Computed values

Task: estimate the r2SCAN+U result for perovskite-type BEuRh3.
Answer: Curie temperature (Tc) 162 K, MFA critical temperature Tc 183 K, ΘCW 183 K and bandwidth of the spin-wave dispersion 18 meV

Q: What does r²SCAN give for Cu3O6Rh [R3]?
A: The Curie temperature (Tc) is 324 K, the MFA critical temperature Tc is 424 K, the ΘCW is -104 K and the bandwidth of the spin-wave dispersion is 222 meV.

Task: estimate the r2SCAN+U result for CaNi2O4 [C2/m].
Answer: Curie temperature (Tc) 27 K, MFA critical temperature Tc 37 K, ΘCW 37 K, bandwidth of the spin-wave dispersion 33 meV, stiffness constant D in the magnon dispersion E = Dq² 48 meV Å² and exchange stiffness coefficient 0.49 pJ/m